Simulation summary

Calculations on the cadmium tin phosphide (110)/copper(I) bromide (110) heterojunction with r²SCAN+rVV10 with HSE06 band edges (remark: not checked against measurements) yield a VBM of CdSnP2 relative to CuBr of 0.21 eV and a CBM of CdSnP2 relative to CuBr of -0.78 eV.
Calculations on the indium arsenide (111)A/GST (0001) heterojunction with r²SCAN+rVV10 with HSE06 band edges yield a VBM of InAs relative to Ge2Sb2Te5 of 0.304 eV and a CBM of InAs relative to Ge2Sb2Te5 of 0.261 eV.
With r²SCAN+rVV10 with HSE06 band edges, we obtain for the calcium sulfide (100)/indium monoselenide (0001) (P63/mmc) heterojunction a VBM of CaS relative to InSe of 0.07 eV and a CBM of CaS relative to InSe of 2.34 eV.
With r²SCAN+rVV10 with HSE06 band edges, we obtain for the tetragonal zirconia (001)/PZT 50/50 (110) [perovskite (100)] heterojunction a VBM of ZrO2 relative to Pb2ZrTiO6 of -1.54 eV.
Calculations on P-4m2 InGaAs2(112) [zincblende (110)] on I-42d ZnSnP2(110), fit 3 with r²SCAN+rVV10 with HSE06 band edges (remark: not checked against measurements) yield a VBM of InGaAs2 relative to ZnSnP2 of 0.48 eV and a CBM of InGaAs2 relative to ZnSnP2 of -0.67 eV.
With r²SCAN+rVV10 with HSE06 band edges, we obtain for Cmcm BaZnOS(010) on P63mc InN(11-20) a VBM of BaZnOS relative to InN of -0.68 eV and a CBM of BaZnOS relative to InN of 2.02 eV.
Calculations on the magnesium silicon arsenide (001)/cubic cadmium sulfide (100) heterojunction, coincidence cell 2 with HSE06 (remark: not checked against measurements) yield a VBM of MgSiAs2 relative to CdS of 0.97 eV and a CBM of MgSiAs2 relative to CdS of 0.61 eV.
With r²SCAN+rVV10 with HSE06 band edges, we obtain for the RbErO2 (0001)/calcium oxide (100) heterojunction (remark: 4f levels left out) a VBM of RbErO2 relative to CaO of 2.95 eV and a CBM of RbErO2 relative to CaO of 2.73 eV.
With r²SCAN+rVV10 with HSE06 band edges, we obtain for the hexagonal molybdenum disulfide (0001)/lead telluride (111) heterojunction, coincidence cell 2 a VBM of MoS2 relative to PbTe of -0.940 eV and a CBM of MoS2 relative to PbTe of 0.121 eV.
Calculations on the Ba4Ta2O9 (10-10)/rhombohedral copper aluminum oxide (01-12) heterojunction with r²SCAN+rVV10 with HSE06 band edges yield a VBM of Ba4Ta2O9 relative to CuAlO2 of -0.77 eV and a CBM of Ba4Ta2O9 relative to CuAlO2 of 1.34 eV.
Calculations on the Sr2Sn (001)/gallium phosphide (100) heterojunction with r²SCAN+rVV10 with HSE06 band edges yield a VBM of Sr2Sn relative to GaP of 1.02 eV and a CBM of Sr2Sn relative to GaP of -0.67 eV.
With r²SCAN+rVV10 with HSE06 band edges, we obtain for I4/mmm Sr3Ti2O7(001) on Fm-3m BaTe(100) a VBM of Sr3Ti2O7 relative to BaTe of -1.19 eV and a CBM of Sr3Ti2O7 relative to BaTe of 0.21 eV.
Calculations on P4/nmm LiOH(001) on F-43m GaP(100) with r²SCAN+rVV10 with HSE06 band edges yield a VBM of LiOH relative to GaP of -3.65 eV and a CBM of LiOH relative to GaP of 0.321 eV.
With r²SCAN+rVV10 with HSE06 band edges, we obtain for the beryllium fluoride (10-11)/strontium fluoride (110) heterojunction a VBM of BeF2 relative to SrF2 of -2.90 eV and a CBM of BeF2 relative to SrF2 of -0.902 eV.
With r²SCAN+rVV10 with HSE06 band edges, we obtain for the strontium nitride bromide (10-14)/SrAgP (10-12) heterojunction, coincidence cell 2 a VBM of Sr2NBr relative to SrAgP of -1.34 eV and a CBM of Sr2NBr relative to SrAgP of 0.596 eV.
With r²SCAN+rVV10 with HSE06 band edges, we obtain for P63mc AlN(11-20) on Pcca BiGaO3(100), fit 3 a VBM of AlN relative to BiGaO3 of 0.0303 eV and a CBM of AlN relative to BiGaO3 of 2.73 eV.
Calculations on P2/c LuTaO4(11-1) on P21/c Ag2SiS3(001) with r²SCAN+rVV10 with HSE06 band edges yield a VBM of LuTaO4 relative to Ag2SiS3 of -2.36 eV and a CBM of LuTaO4 relative to Ag2SiS3 of 0.84 eV.
With r²SCAN+rVV10 with HSE06 band edges, we obtain for the Ba5Nb4O15 (0001)/trigonal lanthanum oxide (0001) heterojunction a VBM of Ba5Nb4O15 relative to La2O3 of -1.03 eV and a CBM of Ba5Nb4O15 relative to La2O3 of -2.20 eV.
With r²SCAN+rVV10 with HSE06 band edges, we obtain for P-3m1 Ag2BaS2(0001) on C2/c ZrMo2O8(20-1) a VBM of Ag2BaS2 relative to ZrMo2O8 of 2.60 eV and a CBM of Ag2BaS2 relative to ZrMo2O8 of 0.260 eV.
Calculations on the rhombohedral indium monoselenide (0001)/tellurium (10-10) heterojunction with r²SCAN+rVV10 with HSE06 band edges yield a VBM of InSe relative to Te of -0.96 eV and a CBM of InSe relative to Te of -0.25 eV.
Calculations on the strontium manganite (100)/silicon (100) heterojunction with r²SCAN+rVV10 with HSE06 band edges yield a VBM of SrMnO3 relative to Si of -1.48 eV and a CBM of SrMnO3 relative to Si of -0.645 eV.
Calculations on R-3c Ba3W2O9(01-12) on Cmcm Ta3N5(001) with r²SCAN+rVV10 with HSE06 band edges yield a VBM of Ba3W2O9 relative to Ta3N5 of -2.40 eV and a CBM of Ba3W2O9 relative to Ta3N5 of 0.29 eV.
With r²SCAN+rVV10 with HSE06 band edges, we obtain for the cadmium telluride (110)/barium magnesium fluoride (010) heterojunction a VBM of CdTe relative to BaMgF4 of 4.78 eV and a CBM of CdTe relative to BaMgF4 of -3.39 eV.
Calculations on F-43m AlAs(110) on P-4m2 AlInAs2(100) [zincblende (110)], fit 3 with HSE06 (remark: this method missed its lab check) yield a VBM of AlAs relative to AlInAs2 of -0.45 eV and a CBM of AlAs relative to AlInAs2 of 0.12 eV.